PET-OMAD-S (machine-learned potential) predicts that pyrite-type magnesium ditelluride has an isotropic average of the lattice thermal conductivity tensor at room temperature of 3.125 W m⁻¹ K⁻¹ and an average lattice thermal conductivity of the isotopically pure crystal at room temperature of 3.334 W m⁻¹ K⁻¹. PET-OMAD-S+D3(BJ) (machine-learned potential) gives zinc-blende indium phosphide (F-43m, #216) an isotropic average of the lattice thermal conductivity tensor at room temperature of 58.36 W m⁻¹ K⁻¹ and an average lattice thermal conductivity of the isotopically pure crystal at room temperature of 58.98 W m⁻¹ K⁻¹. Experiment gives it a thermal conductivity of 70 W/(m K) (cubic).